Computed values

Cu3Au-type La3In / DFT (r2SCAN) / Curie point temperature 89 K / mean-field transition temperature T_MF 122 K / Curie–Weiss temperature 122 K / magnon bandwidth 353 meV
HfTi2Sn [Cmcm] / DFT (r2SCAN) / n(Sn 5p) per atom summed over filled states 3.2 / Sn 5p-band center vs. E_F (occupied states) -2.84 eV
Mn1 Nb1 O3 [P-1, No. 2], temperature: 300 K / r2SCAN+U / lattice thermal conductivity along the a axis within a single 100 nm grain 4.8 W/m-K / grain-interior phonon thermal conductivity parallel to b at 100 nm grain size 4.9 W/m-K / intragrain lattice thermal conductivity along c for a grain size of 100 nm 3.9 W/m-K
Cl4 K2 Pt1 [P4/mmm, No. 123], free holes / r2SCAN + spin-orbit coupling / thermoelectric power (TEP) at 300 K with doping of 1e+18 per cubic centimetre 738 uV/K / thermoelectric power (TEP) at 300 K with doping of 1e+19 per cubic centimetre 539 uV/K / thermoelectric power (TEP) at 300 K with doping of 1e+20 per cubic centimetre 340 uV/K / thermoelectric power (TEP) at 300 K with doping of 1e+21 per cubic centimetre 139 uV/K
Cu5 Sn2 Te7(112) surface [C2, No. 5] / DFT (r2SCAN) (remark: on the Te side of (112), next to Cu) / energy barrier for dissociating gaseous H2 on the surface (r²SCAN) 1.05 eV / energy of the H2 dissociation transition state with the r2SCAN functional 1.05 eV
Sc4Ir3Pt [P4/mmm] / DFT (r2SCAN) / ρλ product along the least favorable axis 28.1 ×10⁻¹⁶ Ω m²
C2 Rh1 Y1 [Amm2, No. 38], -1% strain applied along the [010] axis / DFT (LDA) (remark: doubtful) / avg. Fermi velocity v_F 3.499 10⁵ m/s
ordered SnS1.75Te0.25 [R3m, No. 160] / HISS / conduction-band effective mass 0.36 m_0